First-principles data

Ni21Si2B6 [Fm-3m] | DFT (r2SCAN) | formation energy -0.30 eV/atom
Tl2CS3 (thallous thiocarbonate) [C2/c] | r²SCAN with spin–orbit coupling | undoped carriers of each sign (900 K) 2.3e+16 per cm³
Ti3Au2Al [P4/mmm] | DFT (r2SCAN) | field gradient Vzz (Al) -2.39 ×10²¹ V/m² | field gradient's asymmetry (Al) 0.00 | quadrupole coupling size (Al) 8.47 MHz | highest NQR line (Al) 2.54 MHz
C12H13CdNO6S2 [P21] | r²SCAN+rVV10 | electron mass (along b) 3.7 m_e | electron mass (along a) 6.6 m_e